HfPd₃Ga₂ (space group P3̄m1) / DFT-r2SCAN / ω_p: 4.39 eV / rms band velocity at the Fermi level: 5.31 ×10⁵ m/s / product of resistivity and mean free path: 14.6 ×10⁻¹⁶ Ω m² / minimum plasma frequency: 3.20 eV / largest principal plasma frequency: 4.87 eV / ρλ product along the best axis: 12.0 ×10⁻¹⁶ Ω m²
Ca₄AgCd₃ (space group R3̄m) / DFT-r2SCAN / unscreened plasma energy of the conduction electrons: 5.14 eV / lowest plasmon energy: 9.93 eV / plasmonic figure of merit −ε′/ε″ at 633 nm: 0.69 / total solar absorptance of an opaque surface: 29 % / luminous transmittance of a 10 nm thick film: 50 % / width of the hyperbolic region: 0.00 eV
TaNiIr (space group Cmcm) / DFT-r2SCAN / magnitude of C_Q(Ni): 7.90 MHz / highest NQR transition frequency for Ni: 4.19 MHz
Ta₀.₂₅Au₀.₇₅ (space group Im3̄m), random solid solution / DFT-r2SCAN (remark: The cell didn't keep the structure that is given, since its atoms lie 0.41 Å (rms) from their sites and it was strained by 12%, so its values are those of a distorted form) / avg. bond distance d(Ta–Ta): 2.89 Å / mean Ta–Au bond distance in the given structure: 2.89 Å / avg. bond distance d(Au–Au): 2.92 Å